## Co2TiSn [P6_3/mmc]
r2SCAN results
interband imaginary permittivity ε″ at 3 eV: 22
interband imaginary permittivity ε″ at 5 eV: 8.9

## Ag3GeF6 [Pnnm]
r2SCAN results
Ge–F nearest-neighbor distance: 1.79 Å
Ag–F nearest-neighbor distance: 2.43 Å

## Pb4(CO3)Cl6·H2O [P21/m]
r²SCAN+rVV10 and r²SCAN results
dimensionless Fröhlich coupling strength for electrons: 3.31
polaronic binding energy of a conduction electron: 93 meV
polaronic electron mass: 1.1 m0
hole polaron coupling constant (Froehlich alpha): 5.94
effective longitudinal optical phonon frequency: 27 meV

## fcc Cu (111) with a monoclinic ZrTe3 (10-1) overlayer, coincidence cell 3
r²SCAN+rVV10 results
separation work: 1.71 J/m^2
shortest nearest-neighbor distance across the interface: 2.50 Å
interfacial contact potential: -0.290 eV

## HfAgF6 [I4/mmm]
PBEsol results
N(E) within ~0.4 eV of E_F: 0.517 states/eV per atom

## PrC6N9 [Cmcm]
r2SCAN results
Pugh ratio (K/G): 2.11
longitudinal sound velocity v_L: 4.67 km/s
shear sound velocity: 2.52 km/s
average elastic wave velocity v_m: 2.81 km/s
T_D: 341 K
minimum lattice thermal conductivity: 0.90 W/m-K

## ordered Mg0.5Zn0.5S [P-4m2]
evGW0@PBEsol results
calculated minimum direct band gap: 4.220 eV

## Sr3Ag2Bi4 [C2/m]
r²SCAN+rVV10 results
interband ε_2 averaged over 800–2500 nm: 27

## GeSn2 [P3m1]
SCAN+rVV10 results
remark: doubtful: it includes the strain energy of another functional's geometry
enthalpy of formation: 0.08 eV/atom

## Y3Au3Sb4 [I-43d], (100) surface, ending in YAu over 2 Sb, from the bulk band edges
r2SCAN results
VBM depth below vacuum: 4.97 eV

## MnN2Se2 [C2/m], up-up-down magnetic order
PBEsol+SOC results
calculated bandgap energy: 0.00 eV

## Ir2Al3 [P-3m1]
r2SCAN results
elastic constant C11: 286 GPa
elastic constant C12: 133 GPa
elastic constant C13: 125 GPa
elastic constant C33: 341 GPa
elastic constant C44: 69.3 GPa
elastic constant C14: -12.7 GPa

## C2CdN2Se2 [P21/c]
HSE06+D3(BJ) results
remark: doubtful
directionally averaged hole effective mass (harmonic mean): 1.141 m0

## GaN–amorphous MgO interface
dielectric-dependent PBE0 results
remark: a learned potential made the glass
calculated insulator band gap: 5.660 eV

## Y4Sb2S3 [P-3m1], on the lattice of Bi4Sb2S3
rVV10 results
remark: without LO-TO splitting
highest-frequency Γ mode without LO–TO splitting: 234 cm⁻¹

## ordered W0.25Mo0.75STe [Cm], neutral tungsten on the tellurium site (site 1 of 4), 24-site supercell, all Δμ = 0 relative to the elemental phases
PBEsol results
remark: doubtful: it includes the strain energy of another functional's geometry
defect formation energy: 4.51 eV

## Ag2MgSnTe4 [I-42m], electrons
r²SCAN + spin-orbit coupling results
remark: The undoped crystal's own electrons and holes change the coefficient by 10 μV/K or more up to 10¹⁸ per cm³ at 600 K and up to 10¹⁹ at 900 K, and the second set's often at heavier doping and lower temperature too. Those values hang on the gap, and on giving electrons and holes the same relaxation time. r2SCAN usually makes a gap too narrow. HSE06 gives these bands a gap of 0.64 eV
Seebeck coefficient at 600 K and a carrier concentration of 1e+18 cm⁻³: -235 μV/K
Seebeck coefficient at 600 K and a carrier concentration of 1e+19 cm⁻³: -230 μV/K
Seebeck coefficient at 600 K and a carrier concentration of 1e+20 cm⁻³: -137 μV/K
Seebeck coefficient at 600 K and a carrier concentration of 1e+21 cm⁻³: -58 μV/K

## hexagonal MoTe2 (0001) with a trigonal Mg3Sb2 (0001) overlayer
r²SCAN+rVV10 results
separation work: 0.365 J/m^2
shortest nearest-neighbor distance across the interface: 3.05 Å
interface dipole barrier: -0.245 eV

## K3AlO3 [C2/m], electrons
r²SCAN + spin-orbit coupling results
Seebeck coefficient at 900 K and a carrier concentration of 1e+18 cm⁻³: -537 μV/K
Seebeck coefficient at 900 K and a carrier concentration of 1e+19 cm⁻³: -341 μV/K
Seebeck coefficient at 900 K and a carrier concentration of 1e+20 cm⁻³: -158 μV/K

## CsTl2NpI8 [P-1]
r²SCAN+U results
calculated bandgap energy: 0.00 eV

## CuNiS4 [C2/c]
r²SCAN + spin-orbit coupling results
spin contribution to the magnetization: 0.09 T

## Ca3TaNb2N6 [C2/m]
r2SCAN results
reflectance dip wavelength: 640 nm
minimum reflectance of the dip: 17 %

## Fe3Rh [P4/mmm], (310) surface
r2SCAN results
surface energy γ: 2.54 J/m^2

## P63/mmc V2GaC(0001) on P6222 NbSi2(10-11)
r²SCAN+rVV10 results
separation work: 4.44 J/m^2
shortest nearest-neighbor distance across the interface: 2.34 Å
interfacial contact potential: -0.242 eV

## Ti6PdIn [Pm-3]
LDA results
remark: doubtful: the average over energy may be far from the value at the Fermi level itself, and can even change the other way
N(E) within ~0.2 eV of E_F: 1.220 states/eV per atom

## technetium trioxide fluoride [P2_1/c]
r²SCAN+rVV10 shifted to the HSE06 gap results
absorption threshold for vertical transitions at α = 1 μm⁻¹: 3.98 eV
calculated optical absorption onset relative to E_g: 0.10 eV
absorption threshold for vertical transitions at α = 10 μm⁻¹: 4.01 eV
α at 589 nm (direct transitions only): 0.00 per μm
limiting efficiency of a 0.5-micrometre-thick solar cell based on the direct absorption spectrum: 0.0 %

## Zn2P2S7 [C2]
r2SCAN results
remark: signs depend on the cell's orientation
optical-phonon contribution to the Pockels tensor element r12: 1.15 pm/V
optical-phonon contribution to the Pockels tensor element r61: 0.85 pm/V
optical-phonon contribution to the Pockels tensor element r32: -0.78 pm/V
optical-phonon contribution to the Pockels tensor element r43: -0.24 pm/V
optical-phonon contribution to the Pockels tensor element r63: -0.38 pm/V
optical-phonon contribution to the Pockels tensor element r22: 0.90 pm/V

## Ti2VCl6 [C2/m]
r²SCAN+U+rVV10 results
electric field gradient (EFG) V_zz at titanium nuclei: 4.82 ×10²¹ V/m²
asymmetry parameter of the electric field gradient at Ti: 0.46
Ti NQCC (absolute value): 28.8 MHz
max. NQR freq. (Ti): 6.03 MHz
electric field gradient (EFG) V_zz at vanadium nuclei: 0.40 ×10²¹ V/m²
asymmetry parameter of the electric field gradient at V: 0.45

## cubic Ar (110) with a chalcopyrite CuAlTe2 (110) overlayer
r²SCAN+rVV10 results
separation work: 0.09 J/m^2
shortest nearest-neighbor distance across the interface: 3.51 Å
interface dipole barrier: 0.12 eV

## YMg4Al7C8 [P3m1], (20-21) surface
r2SCAN results
surface energy γ: 1.44 J/m^2

## La2IrPd [P2_1/m]
r2SCAN results
density of electronic states at ε_F: 0.54 per eV per atom

## W3CrB4 [Amm2]
r2SCAN results
elastic constant C11: 557 GPa
elastic constant C12: 200 GPa
elastic constant C13: 202 GPa
elastic constant C22: 533 GPa
elastic constant C23: 222 GPa
elastic constant C33: 560 GPa